DFT results

Fe₂MgLa₂ (Cmmm, No. 65) was studied in r2SCAN + SOC, where its Mg orbital moment for magnetization along the b axis equals 0.004 Bohr magnetons and its local orbital moment on Mg for spin quantisation along the c axis equals 0.001 Bohr magnetons.
Within DFT (r2SCAN), PtSrGe (I4₁md, No. 109) is found to have a modulus of rigidity of 33.8 GPa, a Young modulus of 89.1 GPa, a ν of 0.32, a calculated density of 8.28 g cm⁻³, an inverse volume compressibility of 80.8 GPa and a universal anisotropy of 0.24.